DFT results

* Mn2SrC2 [I4/mmm, tetragonal]: HISS cell volume (10 atoms) 136.1 Å³